monolayer Bi2Se3 on graphite | r²SCAN+rVV10 | Wad (unrelaxed): 0.280 J/m^2 | contact work function: 4.32 eV | sheet-induced vacuum level shift: 0.485 eV
Zr (10-10)/ML WSe2 junction | r²SCAN+rVV10 (remark: the sheet didn't stay whole) | Wad (unrelaxed): 1.839 J/m^2 | interlayer spacing at the contact: 2.255 Å | contact work function: 3.820 eV | sheet-induced vacuum level shift: 0.465 eV
Ta2Se/ML PbI2 junction | r²SCAN+rVV10 | Wad (unrelaxed): 0.236 J/m^2 | interlayer spacing at the contact: 3.47 Å | contact work function: 3.75 eV | sheet-induced vacuum level shift: 0.0549 eV
monolayer PtS2 on Nb(110) | r²SCAN+rVV10 (remark: the sheet didn't stay whole) | Wad (unrelaxed): 5.440 J/m^2 | interlayer spacing at the contact: 1.817 Å | contact work function: 4.715 eV | sheet-induced vacuum level shift: 0.907 eV
monolayer GaS on W(100) | r²SCAN+rVV10 (remark: the sheet didn't stay whole) | Wad (unrelaxed): 4.643 J/m^2 | interlayer spacing at the contact: 1.845 Å | contact work function: 4.219 eV | sheet-induced vacuum level shift: 0.915 eV
monolayer SnS on Ta(110) | r²SCAN+rVV10 (remark: the sheet didn't stay whole) | Wad (unrelaxed): 5.104 J/m^2 | contact work function: 4.967 eV | sheet-induced vacuum level shift: -0.487 eV
monolayer MoS2 on Sb(0001) | r²SCAN+rVV10 | Wad (unrelaxed): 0.267 J/m^2 | interlayer spacing at the contact: 3.394 Å | contact work function: 4.228 eV | sheet-induced vacuum level shift: 0.203 eV
graphite/ML WS2 junction | r²SCAN+rVV10 | Wad (unrelaxed): 0.342 J/m^2 | interlayer spacing at the contact: 3.39 Å | contact work function: 4.32 eV | sheet-induced vacuum level shift: 0.230 eV
Ir (110)/ML TiS3 junction | r²SCAN+rVV10 (remark: the sheet didn't stay whole) | Wad (unrelaxed): 2.875 J/m^2 | interlayer spacing at the contact: 2.077 Å | contact work function: 4.929 eV
TaS2/ML TiS3 junction | r²SCAN+rVV10 | Wad (unrelaxed): 0.304 J/m^2 | interlayer spacing at the contact: 3.284 Å | contact work function: 6.095 eV | sheet-induced vacuum level shift: -0.467 eV
TaC (100)/ML antimonene junction | r²SCAN+rVV10 | Wad (unrelaxed): 0.980 J/m^2 | interlayer spacing at the contact: 2.953 Å | contact work function: 3.656 eV
Nb2CS2/ML SnO junction | r²SCAN+rVV10 | Wad (unrelaxed): 0.260 J/m^2 | interlayer spacing at the contact: 3.448 Å | contact work function: 5.822 eV | sheet-induced vacuum level shift: -0.592 eV